{"formula": "Sc₂HfN₂", "sg": "R3̄m", "xc": "r2SCAN meta-GGA", "unit cell volume (hexagonal axes) [Å³]": 212.4, "number of formula units Z": 3, "volume per atom [Å³]": 14.16}